Computed values

With r2SCAN, we obtain for Y4FeSn (P-1) a nearest neighbours (Fe–Fe) of 2.45 Å, a nearest neighbours (Y–Fe) of 2.74 Å and a nearest neighbours (Y–Sn) of 3.17 Å.
With r2SCAN, we obtain for YPdF$_{7}$ (P2$_{1}$/c) a nearest neighbours (Pd–F) of 1.90 Å and a nearest neighbours (Y–F) of 2.16 Å.
With r2SCAN, we obtain for Fr$_{2}$PdC$_{2}$ (P$\bar{3}$m1) a nearest neighbours (C–C) of 1.26 Å, a nearest neighbours (Pd–C) of 2.01 Å and a nearest neighbours (Fr–C) of 3.40 Å.
Calculations on Hf$_{4}$As$_{3}$P (P$\bar{3}$m1) with r2SCAN yield a nearest neighbours (Hf–P) of 2.57 Å and a nearest neighbours (Hf–As) of 2.64 Å.
With r2SCAN, we obtain for MgIr$_{8}$ (I4/mmm) a nearest neighbours (Ir–Ir) of 2.64 Å and a nearest neighbours (Mg–Ir) of 2.72 Å.
Calculations on Pd$_{2}$CuP (Pnma) with r2SCAN yield a nearest neighbours (Cu–P) of 2.32 Å and a nearest neighbours (Pd–P) of 2.40 Å.
Calculations on SrPb$_{2}$UO$_{8}$ (Cmmm) with r2SCAN yield a nearest neighbours (U–O) of 2.00 Å, a nearest neighbours (Pb–O) of 2.17 Å and a nearest neighbours (Sr–O) of 2.39 Å.
With r2SCAN+U, we obtain for ZnFeGeO$_{4}$ (P4$_{1}$22) a nearest neighbours (Ge–O) of 1.78 Å, a nearest neighbours (Zn–O) of 2.10 Å and a nearest neighbours (Fe–O) of 2.12 Å.
Calculations on Sc2IrCuGa4 (Amm2) with r2SCAN yield a nearest neighbours (Cu–Ga) of 2.49 Å, a nearest neighbours (Ir–Ga) of 2.54 Å, a nearest neighbours (Sc–Cu) of 2.76 Å and a nearest neighbours (Sc–Ir) of 2.78 Å.
With r2SCAN+rVV10, we obtain for Hf2VSe6 (C2/m) a nearest neighbours (V–Se) of 2.55 Å and a nearest neighbours (Hf–Se) of 2.61 Å.
Calculations on Mg$_{8}$In$_{3}$Bi$_{2}$ (Cmmm) with r2SCAN yield a nearest neighbours (Mg–In) of 2.94 Å and a nearest neighbours (Mg–Bi) of 3.01 Å.
Calculations on La$_{8}$Au$_{2}$C (C2/m) with r2SCAN yield a nearest neighbours (La–C) of 2.60 Å and a nearest neighbours (La–Au) of 3.08 Å.
Calculations on MgCoIn$_{5}$ (P4/mmm) with r2SCAN yield a nearest neighbours (Co–In) of 2.69 Å and a nearest neighbours (Mg–In) of 3.18 Å.
Calculations on C$_{6}$H$_{4}$CuN$_{6}$O$_{2}$ (P2$_{1}$/m) with r2SCAN+rVV10 yield a nearest neighbours (C–H) of 1.08 Å, a nearest neighbours (C–O) of 1.24 Å, a nearest neighbours (N–N) of 1.31 Å, a nearest neighbours (C–N) of 1.33 Å and a nearest neighbours (Cu–O) of 1.96 Å.
Calculations on Ru$_{4}$ZnSi$_{3}$ (P4/mmm) with r2SCAN yield a nearest neighbours (Ru–Si) of 2.50 Å and a nearest neighbours (Ru–Zn) of 2.56 Å.
With r2SCAN, we obtain for LaMg2Pd2Ga2 (R-3m) a nearest neighbours (Pd–Ga) of 2.57 Å, a nearest neighbours (Mg–Pd) of 2.73 Å and a nearest neighbours (La–Ga) of 3.30 Å.
Calculations on C8H17ClF2N3O2P (P-1) with r2SCAN+rVV10 yield a nearest neighbours (H–N) of 1.01 Å, a nearest neighbours (C–H) of 1.09 Å, a nearest neighbours (C–O) of 1.22 Å, a nearest neighbours (C–F) of 1.34 Å, a nearest neighbours (P–O) of 1.49 Å and a nearest neighbours (C–Cl) of 1.79 Å.
Calculations on BaCuAsF (P4/nmm) with r2SCAN yield a nearest neighbours (Cu–As) of 2.45 Å and a nearest neighbours (Ba–F) of 2.64 Å.
Calculations on Ni$_{3}$S$_{2}$ (nickel subsulfide) (P$\bar{4}$2$_{1}$m) with r2SCAN yield a nearest neighbours (Ni–S) of 2.19 Å.
With r2SCAN, we obtain for Ti6PtZn5 (Cmmm) a nearest neighbours (Ti–Zn) of 2.74 Å and a nearest neighbours (Ti–Pt) of 2.75 Å.
With r2SCAN, we obtain for Zn$_{5}$GaAl$_{6}$ (C2/m) a nearest neighbours (Zn–Al) of 2.74 Å and a nearest neighbours (Ga–Al) of 2.78 Å.
Calculations on LuPb$_{3}$ (Pm$\bar{3}$m) with r2SCAN yield a nearest neighbours (Lu–Pb) of 3.41 Å.
With r2SCAN+U, we obtain for Pb$_{3}$PuO$_{6}$ (R$\bar{3}$) a nearest neighbours (Pu–O) of 2.02 Å and a nearest neighbours (Pb–O) of 2.28 Å.
Calculations on RbAg$_{2}$HfCl$_{8}$ (P$\bar{1}$) with r2SCAN+rVV10 yield a nearest neighbours (Hf–Cl) of 2.44 Å, a nearest neighbours (Ag–Cl) of 2.45 Å and a nearest neighbours (Rb–Cl) of 3.26 Å.
Calculations on HfAgAuZn (F$\bar{4}$3m) with r2SCAN yield a nearest neighbours (Ag–Au) of 2.82 Å, a nearest neighbours (Hf–Au) of 2.82 Å and a nearest neighbours (Hf–Zn) of 2.82 Å.
Calculations on Np$_{2}$AsON (P3m1) with r2SCAN yield a nearest neighbours (Np–N) of 2.29 Å, a nearest neighbours (Np–O) of 2.31 Å and a nearest neighbours (Np–As) of 2.94 Å.
With r2SCAN, we obtain for Sc$_{3}$SiN (Pm$\bar{3}$m) a nearest neighbours (Sc–N) of 2.17 Å and a nearest neighbours (Sc–Si) of 3.06 Å.
Calculations on FePd$_{8}$Al$_{2}$ (Immm) with r2SCAN yield a nearest neighbours (Pd–Al) of 2.56 Å and a nearest neighbours (Fe–Pd) of 2.63 Å.
Calculations on AuScTe$_{2}$ (P2$_{1}$/c) with r2SCAN+rVV10 yield a nearest neighbours (Au–Te) of 2.70 Å and a nearest neighbours (Sc–Te) of 2.91 Å.
With r2SCAN+U, we obtain for TlMnO$_{3}$ (C2/c) a nearest neighbours (Mn–O) of 1.93 Å and a nearest neighbours (Tl–O) of 2.14 Å.
Calculations on TlSbO$_{4}$ (Cmmm) with r2SCAN yield a nearest neighbours (Sb–O) of 1.95 Å and a nearest neighbours (Tl–O) of 2.18 Å.
With r2SCAN+rVV10, we obtain for LaBiSb (Cmcm) a nearest neighbours (Sb–Sb) of 3.24 Å, a nearest neighbours (Bi–Bi) of 3.27 Å and a nearest neighbours (La–Bi) of 3.32 Å.